First-principles data

Compound	Space group	Method	Result
Ba2La2Mn4O11	I4/mmm	r2SCAN+U	unit cell volume 493.6 Å³; number of formula units Z 2
orthorhombic Pt<sub>2</sub>ZnGa<sub>3</sub>	Pmc2<sub>1</sub>	DFT (r2SCAN)	unit cell volume 185.5 Å³; number of formula units Z 2; volume per atom 15.46 Å³